Calculated properties

We ran r2SCAN on Na4C2N4H2(CN2) (C2) and found that its ρ is 1.95 g/cm3, its ΔE vs. competing phases is 70 meV atom⁻¹ and its atomisation energy per atom is 4.42 eV per atom.
When SrAgSb (No. 194) (NSP calculation) is calculated with r2SCAN, the ρ is 6.14 g/cm3 and the atomisation energy per atom is 3.28 eV per atom.
We ran r2SCAN on AgCuF3 (P-1) and found that its ρ is 6.11 g/cm3, its ΔE vs. competing phases is -4 meV atom⁻¹ and its atomisation energy per atom is 3.46 eV per atom.
We ran r2SCAN on SrPtAs (No. 109) and found that its ρ is 8.54 g/cm3, its ΔE vs. competing phases is -95 meV atom⁻¹, its atomisation energy per atom is 4.61 eV per atom and its total density of states (TDOS) at E$_F$ is 0.36 per eV per atom.
When LiBF$_4$ (lithium borofluoride) (No. 11) is calculated with r2SCAN, the ρ is 2.36 g/cm3 and the atomisation energy per atom is 5.01 eV per atom. In experiments on LiBF4 (orthorhombic), the density is 1.967 g/cm³.
We ran r2SCAN on FeNiB$_2$ (No. 31) and found that its ρ is 7.08 g/cm3, its atomisation energy per atom is 5.66 eV per atom and its total density of states (TDOS) at E$_F$ is 0.33 per eV per atom.
When LaSI (lanthanum sulfoiodide) (No. 63) is calculated with PBE, the ρ is 3.54 g/cm3 and the atomisation energy per atom is 4.79 eV per atom. In the lab, LaSI (orthorhombic, Pbca) shows a density of 5.18 g/cm³ (X-ray density).
We ran r2SCAN+rVV10 on KBr$_2$ (No. 139) and found that its ρ is 3.15 g/cm3, its ΔE vs. competing phases is 35 meV atom⁻¹ and its atomisation energy per atom is 2.61 eV per atom.
When NaPrTe$_2$ (No. 227) is calculated with r2SCAN, the ρ is 5.10 g/cm3 and the ΔE vs. competing phases is -79 meV atom⁻¹.
When Li$_2$AlCrO$_4$ (No. 166) is calculated with r2SCAN+U, the ρ is 3.90 g/cm3 and the ΔE vs. competing phases is 7 meV atom⁻¹.
We ran PBE on CdZnSiO4 (Pmma) and found that its ρ is 5.626 g/cm3, its mean NN distance is 1.887 Å, its a-axis length is 6.029 Å, its cell length b is 3.013 Å, its c lattice constant is 8.770 Å and its average Si-site bond length (6 nearest neighbors) is 1.883 Å.
We ran r2SCAN on α-lithium aluminium oxide (No. 166) and found that its ρ is 3.43 g/cm3 and its ΔE vs. competing phases is -86 meV atom⁻¹. In experiments on LiAlO2 (R-3m), the density is 3.4 g/cm³ (α, theoretical density).
We ran optB86b-vdW on Hg$_3$(BF$_4$)F (No. 82) and found that its ρ is 4.88 g/cm3 and its ΔE vs. competing phases is 65 meV atom⁻¹.
When Pt$_3$C$_2$O$_2$ (No. 162) is calculated with r2SCAN+rVV10, the ρ is 10.01 g/cm3, the ΔE vs. competing phases is 311 meV atom⁻¹, the atomisation energy per atom is 5.92 eV per atom and the total density of states (TDOS) at E$_F$ is 0.27 per eV per atom.
When Sb$_5$Te$_4$ (No. 12) is calculated with r2SCAN, the ρ is 6.09 g/cm3, the ΔE vs. competing phases is 11 meV atom⁻¹, the atomisation energy per atom is 2.51 eV per atom and the total density of states (TDOS) at E$_F$ is 0.03 per eV per atom.
We ran PBEsol on Sc$_4$CoC$_2$O (No. 194) and found that its ρ is 4.43 g/cm3 and its total density of states (TDOS) at E$_F$ is 0.23 per eV per atom.
When ZrTa$_2$B$_6$ (No. 191) is calculated with r2SCAN, the ρ is 10.11 g/cm3, the ΔE vs. competing phases is 38 meV atom⁻¹, the atomisation energy per atom is 7.34 eV per atom and the total density of states (TDOS) at E$_F$ is 0.24 per eV per atom.
We ran r2SCAN on KBaSb (No. 62) and found that its ρ is 4.01 g/cm3 and its atomisation energy per atom is 2.79 eV per atom.
When Sc$_6$Rh$_{16}$Si$_7$ (No. 225) is calculated with r2SCAN, the ρ is 8.25 g/cm3, the ΔE vs. competing phases is 28 meV atom⁻¹, the atomisation energy per atom is 5.98 eV per atom and the total density of states (TDOS) at E$_F$ is 0.60 per eV per atom.
We ran r2SCAN on LiGaSi$_2$O$_6$ (No. 9) and found that its ρ is 2.12 g/cm3, its ΔE vs. competing phases is 68 meV atom⁻¹ and its atomisation energy per atom is 5.74 eV per atom.
When RuOsGe$_2$Si (No. 60) is calculated with r2SCAN+rVV10, the ρ is 10.51 g/cm3, the ΔE vs. competing phases is 4 meV atom⁻¹ and the atomisation energy per atom is 5.98 eV per atom.
We ran r2SCAN on LiBaAsP$_6$ (No. 2) and found that its ρ is 3.02 g/cm3, its ΔE vs. competing phases is 35 meV atom⁻¹ and its atomisation energy per atom is 3.49 eV per atom.
When ThTa$_2$O$_7$ (No. 12) is calculated with r2SCAN, the ρ is 9.37 g/cm3, the ΔE vs. competing phases is -18 meV atom⁻¹ and the atomisation energy per atom is 7.61 eV per atom.
We ran r2SCAN on YIrSn (No. 62) and found that its ρ is 10.43 g/cm3 and its total density of states (TDOS) at E$_F$ is 0.44 per eV per atom.